[DFT (r2SCAN)] Nb₂Sn in I4/mmm, #139: ω_p (E ∥ a) = 3.8 eV, c-axis plasma frequency = 4.3 eV
[hybrid DFT (HSE06)] TiVO₄ in P2₁/c, #14: theoretical VBM–CBM gap = 2.29 eV
[r²SCAN+U] CoRh₂TiO₆ in R3, #146: total magnetic moment per atom = 0.30 Bohr magnetons per atom
[hybrid DFT (HSE06)] Cd₄HgZnTe₆ in P3m1, #156 (remark: without LO-TO splitting): top zone-centre optical mode = 180 cm^-1
[r²SCAN with HSE06 band edges] LiVO2(TeO3) in P212121, Mg on Li's site, in the growth that favours it most: energy of formation for net charge +1 with the electron chemical potential at the VBM = -2.19 eV, energy of formation for net charge 0 with the electron chemical potential at the VBM = 0.57 eV
[PBEsol+DMFT] GdCo₉Si₂ in I4₁/amd, #141: max. long-lived d moment (PM state) = 0.461 μB, max. instantaneous d moment = 1.479 μB
[DFT (r2SCAN)] Ca₄Ga₂Ge₅ in P2/m, #10: real permittivity ε′ at 633 nm = 3.7, imaginary part of the relative permittivity at 633 nm = 18
[DFT (PBEsol)] SrAgSb in P6̄m2, #187 (remark: doubtful): phonon-limited basal-plane resistivity at 300 K = 72.56 uOhm cm, mean free path of electrons at 300 K = 8.910 nm
[DFT (r2SCAN)] CaCuBi in F4̄3m, #216, (110) face, 4.7 Å slab (remark: doubtful: it includes the strain energy of another functional's geometry): surface energy γ = 0.74 J m-2
[DFT (r2SCAN)] CaAu₂Al₂ in I4/mmm, #139: EFG V_zz (Ca) = 1.93 ×10²¹ V/m², η of the EFG at Ca = 0.00, absolute value of the nuclear quadrupole coupling constant of calcium = 1.90 MHz, maximum calcium nuclear quadrupole resonance (NQR) frequency = 0.407 MHz, EFG V_zz (Al) = -0.46 ×10²¹ V/m², η of the EFG at Al = 0.00
[DFT (r2SCAN)] NiGa₂S₄ in C2, #5: average on-site harmonic force constant for nickel = 134 N/m, average on-site harmonic force constant for gallium = 179 N/m, average on-site harmonic force constant for sulfur = 151 N/m
[r²SCAN with HSE06 band edges] rutile SnO₂, Nb_{Sn} (remark: further charges may be stable): transition level ε(+/0) measured from the VBM = 2.58 eV, donor ionization energy (+/0) = 0.26 eV